Crystal, Space group, Method, Valence split off energy [eV], Valence spin splitting [meV], Valence spin splitting coefficient α [eV Å], Conduction spin splitting [meV], Conduction spin splitting coefficient α [eV Å]
tetragonal RbK2TaTe4, I-42m, r²SCAN + SOC, 0.43, 7, 0.15, 4, 0.09
RaZn2As2, I4/mmm, r²SCAN + SOC, 0.44, 0.00, 0.00, 0.00, 0.00
Li6Te2S, I4/mmm, r²SCAN + SOC, 0.67, 0.00, 0.00, 0.00, 0.00
orthorhombic Na2LiBr3, Immm, r²SCAN + SOC, 0.50, 0.00, 0.00, 0.00, 0.00
CuGaI4, I-4, r²SCAN + SOC, 0.44, 0.00, 0.08, 7, 0.17